Calculated properties

compound & symmetry & theory & atomic volume [Å³/atom] \\
\hline
epsilon1-Cu3Ge & Pmmn & PET-MAD-S 1.6 (machine-learned potential) & 12.3 \\